Crystal, Space group, Method, Result
lutetium gallium aluminum nitride (LuGaAlN3), Imm2, DFT (PBE), cell volume V (12 atoms) 128.5 Å³
intermetallic YV8Fe4, Fmmm, DFT (PBE), unit-cell volume (Z = 4) 717.6 Å³